r2SCAN+rVV10 shifted to the HSE06 gap run on Cr2S2IBr [#25] finished: refractive index n along [100] at λ = 589 nm = 3.10, nb(589 nm) = 3.54, refractive index at 589 nm for light polarized along c = 2.80
r2SCAN shifted to the HSE06 gap run on SnCd2Cs3F9 [#164] finished: n(E ⊥ c) at 589 nm = 1.69, refractive index at 589 nm for light polarized along c = 1.70
r2SCAN shifted to the HSE06 gap run on Y2BaO4 [#63] finished: refractive index n along [100] at λ = 589 nm = 1.99, nb(589 nm) = 1.98, refractive index at 589 nm for light polarized along c = 1.94
r2SCAN shifted to the HSE06 gap run on HgRbF4 [#15] finished: refractive index n for 589 nm light polarised normal to (001) = 1.48, refractive index n along [100] at λ = 589 nm = 2.06, nb(589 nm) = 2.18
r2SCAN shifted to the HSE06 gap run on TaBiO4 [#30] finished: refractive index n along [100] at λ = 589 nm = 2.46, nb(589 nm) = 2.35, refractive index at 589 nm for light polarized along c = 2.22
r2SCAN+rVV10 shifted to the HSE06 gap run on AlInMgSe4 [#82] finished: n(E ⊥ c) at 589 nm = 2.48, refractive index at 589 nm for light polarized along c = 2.50
r2SCAN+U shifted to the HSE06 gap run on V3CrMg2O8 [#148] finished: n(E ⊥ c) at 589 nm = 2.18, refractive index at 589 nm for light polarized along c = 2.03
r2SCAN+U+rVV10 shifted to the HSE06 gap run on TiCsGeI6 [#5] finished: refractive index n for 589 nm light polarised at 3° to the c axis = 2.19, n (λ = 589 nm, E nearly ⊥ bc) = 2.63, nb(589 nm) = 2.99
r2SCAN+rVV10 shifted to the HSE06 gap run on C6H6LaNO8S [#2] finished: n(589 nm) at 19° from the a axis = 1.62, principal refractive index at 589 nm (7° from b) = 1.81, refractive index n for 589 nm light polarised at 20° to the c axis = 2.02
r2SCAN shifted to the HSE06 gap run on CsGdS2O8 [#155] finished: n(E ⊥ c) at 589 nm = 1.54, refractive index at 589 nm for light polarized along c = 1.56
r2SCAN+rVV10 shifted to the HSE06 gap run on C6H6AgNO2 [P21/c] finished: n(589 nm) at 29° from the a axis = 1.61, refractive index n for 589 nm light polarised at 23° to the c axis = 1.95, nb(589 nm) = 2.01
r2SCAN shifted to the HSE06 gap run on ScAg2O4 [#15] finished: refractive index n for 589 nm light polarised at 64° to the c axis = 1.16, nb(589 nm) = 2.41, n(589 nm) at 21° from the a axis = 3.12
r2SCAN+rVV10 shifted to the HSE06 gap run on C16H14Cl2N2 [#2] finished: n(589 nm) nearly ⊥ ab = 1.80, principal refractive index at 589 nm (42° from b) = 1.82, n(589 nm) at 27° from the a axis = 1.89
r2SCAN shifted to the HSE06 gap run on Mo2AlLiO8 [#2] finished: principal refractive index at 589 nm (22° from b) = 2.02, n(589 nm) at 36° from the a axis = 2.02, refractive index n for 589 nm light polarised at 25° to the c axis = 2.10
r2SCAN shifted to the HSE06 gap run on La4Sr3O9 [#9] finished: refractive index at 589 nm for light polarized along c = 2.01, nb(589 nm) = 2.03, refractive index along a* (λ = 589 nm) = 2.03
r2SCAN shifted to the HSE06 gap run on IrCs4O5 [#79] finished: n(E ⊥ c) at 589 nm = 2.18, refractive index at 589 nm for light polarized along c = 1.91
r2SCAN+rVV10 shifted to the HSE06 gap run on RhGdCl6 [#5] finished: n(589 nm) nearly ⊥ ab = 2.00, n(589 nm) at 6° from the a axis = 2.05, nb(589 nm) = 2.05
r2SCAN shifted to the HSE06 gap run on UZnSrO5 [#15] finished: refractive index n for 589 nm light polarised at 11° to the c axis = 1.96, nb(589 nm) = 2.00, n(589 nm) at 36° from the a axis = 2.03
r2SCAN shifted to the HSE06 gap + spin-orbit coupling run on BaCaPb [Pnma] finished: refractive index n along [100] at λ = 589 nm = 3.64, nb(589 nm) = 3.31, refractive index at 589 nm for light polarized along c = 3.93
r2SCAN+rVV10 shifted to the HSE06 gap run on UCsH2Cl8 [#2] finished: n(589 nm) at 28° from the a axis = 1.73, principal refractive index at 589 nm (26° from b) = 1.74, refractive index n for 589 nm light polarised at 29° to the c axis = 1.79
r2SCAN+rVV10 shifted to the HSE06 gap run on Na2SnO6H6 [#148] finished: n(E ⊥ c) at 589 nm = 1.60, refractive index at 589 nm for light polarized along c = 1.59 [experimental value: refractive index 1.568 (hexagonal, single crystal, at 589 nm, in the basal plane), refractive index 1.582 (hexagonal, single crystal, at 589 nm, along c)]
r2SCAN+rVV10 shifted to the HSE06 gap run on Tl3CeBr2Cl6 [P2/m] finished: n(589 nm) at 31° from the a axis = 2.02, nb(589 nm) = 2.32, refractive index n for 589 nm light polarised at 31° to the c axis = 2.46
r2SCAN+U shifted to the HSE06 gap run on LiMn2O10P2 [#1] finished: n(589 nm) at 17° from the a axis = 2.12, n(589 nm, E nearly ⊥ ac) = 2.16, refractive index n for 589 nm light polarised at 3° to the c axis = 2.62
r2SCAN shifted to the HSE06 gap run on KCoIrS3 [P21/m] finished: n(589 nm) at 24° from the a axis = 2.44, principal refractive index at 589 nm (37° from b) = 3.20, principal refractive index at 589 nm (53° from b) = 3.68